Computed values

With DFT-PBEsol, we obtain for Pd3Ca2Si [R-3m, No. 166] (+2% biaxial strain in the (11-20) plane) a wavenumber of the lowest-lying optical phonon at the Brillouin zone centre (negative if imaginary) of 82.98 1/cm.
Calculations on Mn3Na6Br14 [P3, No. 143] with DFT-HSE06 yield a theoretical energy gap of 1.28 eV.
Calculations on C16H14CaN2O4 [C2/c, No. 15] with DFT-HSE06 yield a theoretical smallest direct band-gap energy Eg,dir of 3.62 eV and a theoretical fundamental gap including spin–orbit effects of 3.62 eV.
With Stillinger-Weber (force field), we obtain for Zn3Cd4S5Te2 [R3m, No. 160] a wavenumber of the lowest-lying optical phonon at the Brillouin zone centre (negative if imaginary) of 29.74 1/cm.
Calculations on a (210)-oriented tetragonal SnTiO3 surface (outermost layer a half layer of SnO, subsurface TiO2, from the bulk band edges) with DFT-HSE06 yield an E_vac − E_CBM of 3.57 eV.
With vdW-DF-cx, we obtain for ordered Hf1.5Zr2.5Zn [Amm2, No. 38] a DOS near EF (about ±0.2 eV) of 1.071 states/eV per atom.
Calculations on hexagonal VB2 (10-11) covered by orthorhombic Ru2Si (100) with r²SCAN+rVV10 yield an ideal work of separation of 4.18 J/m², a minimum distance across the interface d_min of 2.11 Å and a contact potential difference (CPD) of -0.23 eV.
With DFT-r2SCAN, we obtain for La3Cu3Al [P21/m] a DOS near EF (about ±0.4 eV) of 0.822 states/eV per atom.